First-principles data

tetragonal K3TaSe4 (space group #121) was studied in HSE06 hybrid DFT, where its unit cell volume equals 671.3 Å³ and its number of formula units Z equals 2.
Within HSE06 hybrid DFT, hexagonal Nb6FeSb2 (space group #189) is found to have a unit cell volume of 160.7 Å³, a number of formula units Z of 1 and a volume per atom of 17.85 Å³.
cubic Ba2IrO6 (space group #225) was studied in MACE-MPA-0 (machine-learned potential), where its unit cell volume equals 584.7 Å³, its number of formula units Z equals 4 and its volume per atom equals 16.24 Å³.
Within r2SCAN meta-GGA, SrMg8Al4 (space group I4/mmm) is found to have a unit cell volume (Z = 2) of 570.2 Å³.
Within r2SCAN+rVV10, RbIBrCl (space group Pnma) is found to have a unit cell volume (16 atoms) of 544.3 Å³ and a volume per atom of 34.02 Å³.
HfN (space group P63/mmc) was studied in DFT-LDA, where its unit cell volume (4 atoms) equals 44.53 Å³.
Ti2VSi2 (space group P4/mbm) was studied in r2SCAN meta-GGA, where its unit cell volume (Z = 2) equals 144.7 Å³.
Within DFT-LDA, tetragonal In2SbAs (space group #123) is found to have a unit cell volume of 98.15 Å³ and a number of atoms in the cell of 4.
Within PET-MAD-S 1.6 (machine-learned potential), orthorhombic CaYAg2Ga4 (space group #38) is found to have a unit cell volume (Z = 2) of 312.8 Å³.
monoclinic FeCo4 (space group #12) was studied in PET-OMat-S (machine-learned potential), where its unit cell volume equals 110.4 Å³ and its number of atoms in the cell equals 10.
Within MACE-MPA-0 (machine-learned potential), rhombohedral LaLuSc2O6 (space group #146) is found to have a unit cell volume (hexagonal axes) of 438.5 Å³ and a number of atoms in the cell of 30.
orthorhombic In6P2Sb3As (space group #25) was studied in r2SCAN meta-GGA, where its unit cell volume (Z = 1) equals 369.1 Å³.
MgGeO3 (space group C2/m) was studied in rigid-ion Morse (force field), where its unit cell volume (Z = 4) equals 221.6 Å³.
orthorhombic MnAu6Zn (space group #63) was studied in r2SCAN meta-GGA, where its unit cell volume (32 atoms) equals 538.2 Å³ and its volume per atom equals 16.82 Å³.
Within HSE06 hybrid DFT, LaPtNi4 (space group Cmmm) (remark: doubtful) is found to have a unit cell volume (12 atoms) of 187.9 Å³.
orthorhombic MgBePtO4 (space group #62) was studied in r2SCAN meta-GGA, where its unit cell volume (Z = 4) equals 278.0 Å³.
Within r2SCAN meta-GGA, trigonal VWC (space group #157) is found to have a unit cell volume of 104.6 Å³, a number of formula units Z of 3 and a volume per atom of 11.62 Å³.
tetragonal TiPtNiZn (space group #119) was studied in SevenNet-0 (machine-learned potential) (remark: doubtful: it relaxed to a cell whose proportions differ from the given one's by over 8%), where its unit cell volume equals 111.9 Å³ and its number of atoms in the cell equals 8.
Within MS-PBEl, tetragonal Cs2PbCl4Br2 (space group #139) is found to have a unit cell volume (Z = 2) of 714.8 Å³.
Within r2SCAN meta-GGA, tetragonal CsBr2 (space group #139) is found to have a unit cell volume (12 atoms) of 542.8 Å³.
tetragonal LaY2O4I (space group #123) was studied in r2SCAN meta-GGA, where its unit cell volume (8 atoms) equals 153.2 Å³.
rhombohedral BaGa2B2O7 (space group #155) was studied in r2SCAN meta-GGA, where its unit cell volume (hexagonal axes, 36 atoms) equals 563.4 Å³ and its volume per atom equals 15.65 Å³.
Within r2SCAN meta-GGA, VIr (space group C2/m) is found to have a unit cell volume of 54.57 Å³, a number of atoms in the cell of 4 and a volume per atom of 13.64 Å³.
Within SevenNet-l3i5+D3(BJ) (machine-learned potential), GaAl3O6 (space group R3) is found to have a unit cell volume (hexagonal axes) of 267.0 Å³ and a number of formula units Z of 3.